{"compound": "A7 Sb", "method": "PBE", "volume of the unit cell (hexagonal axes) [Å³]": 191.2, "number of atoms in the cell": 6}
{"compound": "PdPt5Ge3", "space_group": "Amm2", "method": "r²SCAN", "volume of the conventional unit cell [Å³]": 277.5, "number of atoms in the cell": 18, "volume per atom [Å³]": 15.42}
{"compound": "Ca4Si3O9(OH)2", "space_group": "Ama2", "method": "r²SCAN", "cell volume [Å³]": 1933, "number of atoms in the cell": 160}
{"compound": "Ba4CuAgSi6", "space_group": "Fmm2", "method": "PBEsol", "conventional cell volume [Å³]": 1199, "number of atoms in the cell": 48, "volume per atom [Å³]": 24.98}
{"compound": "spinel Ni2GeO4", "method": "r²SCAN", "conventional cell volume [Å³]": 556.7, "number of formula units Z": 8}
{"compound": "InAlO3", "space_group": "R3c", "method": "r²SCAN", "unit-cell volume (hexagonal axes, Z = 6) [Å³]": 305.1, "volume per atom [Å³]": 10.17}
{"compound": "Fe3SnSi", "space_group": "R-3m", "method": "r²SCAN", "unit cell volume (hexagonal axes, 30 atoms) [Å³]": 439.2}
{"compound": "monoclinic As2Se3", "space_group": "P2_1/c", "method": "r2SCAN+D3(BJ)", "volume of the unit cell (20 atoms) [Å³]": 523.4, "volume per atom [Å³]": 26.17}